First-principles data

With DFT (r2SCAN), we obtain for monoclinic SrNi$_{2}$P$_{3}$ in No. 14 an energy above hull of 42 meV/atom, a cohesive energy of 4.29 eV/atom and a density of 4.39 g/cm³.

Calculations on triclinic C$_{6}$H$_{5}$IN$_{2}$O$_{2}$ in No. 2 with r²SCAN+rVV10 yield an energy above hull of 433 meV/atom, a cohesive energy of 4.73 eV/atom, a density of 2.42 g/cm³ and a formation energy with spin-orbit coupling of -0.061 eV/atom.

With DFT (r2SCAN), we obtain for hexagonal LaHSe in No. 194 an energy above hull of 0.0 meV/atom, a cohesive energy of 4.69 eV/atom and a density of 6.11 g/cm³.

Calculations on monoclinic In(TeO$_{3}$)F in No. 14 with r²SCAN+rVV10 yield an energy above hull of 0.0 meV/atom, a cohesive energy of 4.20 eV/atom, a density of 5.99 g/cm³ and a formation energy with spin-orbit coupling of -1.758 eV/atom.

With r²SCAN+U, we obtain for MgMn2(PO4)2F2 in P1 an energy above hull of 67 meV/atom and a density of 3.48 g/cm³.

With r²SCAN+rVV10, we obtain for monoclinic SiCl$_{2}$ in No. 15 an energy above hull of 92 meV/atom, a cohesive energy of 3.64 eV/atom and a density of 1.89 g/cm³.

Calculations on monoclinic Ag$_{2}$Sc$_{2}$SnS$_{6}$ in No. 12 with DFT (r2SCAN) yield an energy above hull of 34 meV/atom, a cohesive energy of 4.31 eV/atom, a density of 4.35 g/cm³ and a formation energy with spin-orbit coupling of -1.144 eV/atom.

With r²SCAN+U, we obtain for tetragonal ZnCrAsO$_{6}$ in No. 102 an energy above hull of 147 meV/atom and a density of 5.56 g/cm³.